Simulation summary

According to r2SCAN shifted to the HSE06 gap with spin–orbit coupling, W3Te4Se2 [P3m1] has an ordinary refractive index at 589 nm of 4.36 and a refractive index for 589 nm light polarised parallel to the c-axis of 3.53.
At the r2SCAN shifted to the HSE06 gap level, ZnTiSbP3O12 [R3c] shows an ordinary refractive index at 589 nm of 1.99 and a refractive index for 589 nm light polarised parallel to the c-axis of 2.21.
At the r2SCAN+U shifted to the HSE06 gap level, Mn2(PO4)F [C2/c] shows a refractive index at 589 nm in a direction 17° from the a axis of 1.67, a refractive index n along [010] at λ = 589 nm of 1.68 and a refractive index at 589 nm at 13° to the c axis of 1.69.
According to r2SCAN+rVV10 shifted to the HSE06 gap, Ac2CeCs2S6 [C2/m] has a refractive index n for 589 nm light polarised normal to (001) of 2.07, a refractive index for 589 nm light polarised parallel to the a-axis of 2.28 and a refractive index n along [010] at λ = 589 nm of 2.29.
According to r2SCAN+rVV10 shifted to the HSE06 gap, C10H18N2O6 [P21] has a refractive index n along [010] at λ = 589 nm of 1.58, a refractive index at 589 nm normal to the bc plane of 1.59 and a refractive index for 589 nm light polarised parallel to the c-axis of 1.75.
At the r2SCAN+U shifted to the HSE06 gap level, Fe2Rb7O8 [P21/c] shows a refractive index n for 589 nm light polarised almost normal to the a–b plane of 1.75, a refractive index n along [010] at λ = 589 nm of 1.97 and a refractive index at 589 nm in a direction 4° from the a axis of 1.98.
At the r2SCAN+rVV10 shifted to the HSE06 gap level, RbKCa2Sb2 [P4mm] shows an ordinary refractive index at 589 nm of 2.80 and a refractive index for 589 nm light polarised parallel to the c-axis of 2.81.
At the r2SCAN shifted to the HSE06 gap level, K3CmO3 [Imma] shows a refractive index for 589 nm light polarised parallel to the a-axis of 1.93, a refractive index n along [010] at λ = 589 nm of 1.86 and a refractive index for 589 nm light polarised parallel to the c-axis of 1.93.
According to r2SCAN shifted to the HSE06 gap, LaCeCu2O2Se2 [P4mm] has an ordinary refractive index at 589 nm of 2.54 and a refractive index for 589 nm light polarised parallel to the c-axis of 2.45.
At the r2SCAN shifted to the HSE06 gap level, MoCeSrN4 [P21/m] shows a refractive index n for 589 nm light polarised almost normal to the a–b plane of 2.65, a refractive index n along [010] at λ = 589 nm of 3.08 and a refractive index at 589 nm in a direction 3° from the a axis of 3.28.
At the r2SCAN+rVV10 shifted to the HSE06 gap level, C14H12CoN8 [P-1] shows a refractive index for 589 nm light polarised at an angle of 43° to the b-axis of 1.64, a refractive index at 589 nm in a direction 26° from the a axis of 2.03 and a refractive index at 589 nm at 46° to the c axis of 2.23.
At the r2SCAN+rVV10 shifted to the HSE06 gap level, ThSrRb2Se4 [P2/m] shows a refractive index at 589 nm at 38° to the c axis of 2.22, a refractive index n along [010] at λ = 589 nm of 2.35 and a refractive index at 589 nm in a direction 20° from the a axis of 2.36.
According to r2SCAN shifted to the HSE06 gap, AcPr2K3O6 [C2/m] has a refractive index n for 589 nm light polarised normal to (001) of 1.81, a refractive index for 589 nm light polarised parallel to the a-axis of 1.90 and a refractive index n along [010] at λ = 589 nm of 1.90.
According to r2SCAN shifted to the HSE06 gap, RbLuN4H8 [C2/c] has a refractive index at 589 nm in a direction 43° from the a axis of 1.66, a refractive index at 589 nm at 17° to the c axis of 1.69 and a refractive index n along [010] at λ = 589 nm of 1.70.
According to r2SCAN shifted to the HSE06 gap, TbI3O9 [P21/c] has a refractive index n along [010] at λ = 589 nm of 2.00, a refractive index at 589 nm at 7° to the c axis of 2.04 and a refractive index at 589 nm nearly normal to the bc plane of 2.12.
At the r2SCAN+rVV10 shifted to the HSE06 gap level, CuSeO3 [P21/c] shows a refractive index at 589 nm nearly normal to the bc plane of 1.89, a refractive index n along [010] at λ = 589 nm of 2.09 and a refractive index at 589 nm at 8° to the c axis of 2.17.